Computed values

CdCuPd2 [P4/mmm]; PBEsol; K0 159 GPa
AgGeSiP3 [Cm]; r²SCAN; K0 86 GPa
Pt3MnSe8 [R-3m]; r2SCAN+rVV10; K0 40 GPa
Ga2PdCa5 [I4/mcm]; r²SCAN; K0 36 GPa
AlC2P [Pmc21]; r²SCAN; K0 208 GPa
CsPt2S3 [R-3m]; r²SCAN; K0 35 GPa
C4H4MnN8O2 [P21/c]; r2SCAN+rVV10; K0 26 GPa
Y2MnNi4P3 [P-4m2]; PBEsol; K0 157 GPa
GaCuNi2 [P4/mmm]; HSE06; K0 173 GPa
Ta2VHfGe2 [I4mm]; r²SCAN; K0 167 GPa
silver dinitrate (Ag(NO3)2) [P21/c]; r2SCAN+rVV10; K0 29 GPa
Au4SrBa8 [C2/m]; r²SCAN; K0 14 GPa
La2FeSn4 [Amm2]; r²SCAN; K0 59 GPa
Ga2Ag [P-3m1]; r²SCAN; K0 78 GPa
AlGaVTi [Pmmm]; HSE06; K0 140 GPa
TiPdGe [P-6m2]; r²SCAN; K0 161 GPa